Calculated properties

Formula & Space group & System & Functional & Remark & Result \\
\hline
Sr$_2$Ir$_2$Al$_7$Cd & #10 & - & DFT (PBEsol) & - & theoretical band gap 0.00 eV \\
Cu2ZnSiSeS3 & Cm & (221) surface & r2SCAN meta-GGA & - & surface energy 0.55 J/m2 \\
HgRhPuO$_6$ & #163 & - & r2SCAN meta-GGA & - & sizes of spin moments (with spin-orbit coupling, Pu) 1.22 μB \\
DyPd2Ga & Pnma & - & r2SCAN meta-GGA & - & states at the Fermi level per eV per atom of its element (Dy 5d) 0.71; states at the Fermi level per eV per atom of its element (Pd 4d) 0.21; states at the Fermi level per eV per atom of its element (Ga 4s) 0.069; states at the Fermi level per eV per atom of its element (Ga 4p) 0.65 \\
BaIrO$_2$ & #63 & - & r2SCAN meta-GGA & - & largest spin moment within a sphere 0.18 μB \\
PbRe$_2$O$_8$ (lead perrhenate) & #157 & - & r2SCAN meta-GGA & - & electron density of states mass 9.9 m_e; effective density of conduction states at 300 K 7.9e+20 per cm³; distance to the next conduction band 0.00 eV; hole mass 3.8 m_e; hole density of states mass 5.8 m_e; effective density of valence states at 300 K 3.5e+20 per cm³ \\
Sn$_4$PbSiN$_2$ & #10 & - & DFT (PBEsol) & - & density of states within about 0.2 eV of the Fermi level 0.401 states/eV per atom \\
ZrTa$_2$CrC$_4$ & #160 & - & PBEsol+DMFT & - & largest lasting moment of a d shell in the paramagnet 1.698 μB; largest instantaneous moment of a d shell 2.434 μB \\
TmCo2B2C & I4/mmm & (112) surface, ending in B over TmCo2C & r2SCAN meta-GGA & - & outer atoms move out from slab middle (B) -0.19 Å \\
Hf4AgN2S & P-6m2 & - & r2SCAN+SOC & - & volume 15.1 Å³/atom \\
NiSbAs & #9 & - & HSE06 hybrid DFT & - & theoretical band gap 0.79 eV \\
Mg$_2$SeCl$_2$ & #164 & - & rev-vdW-DF2 & doubtful & hole mass (harmonic mean over directions) 0.501 m_e \\